Simulation summary

tungsten diboride (Pmmn, #59) | LDA | unit cell volume: 55.39 Å³ | number of atoms in the cell: 6
C9H10ClNO3S (P-1, #2) | r2SCAN+rVV10 | unit cell volume (Z = 2): 503.5 Å³
Zn3CdO4 (P3m1, #156) | PBE | unit cell volume: 108.0 Å³ | number of formula units Z: 1
antifluorite dimagnesium plumbide | r2SCAN | unit cell volume: 317.3 Å³ | number of formula units Z: 4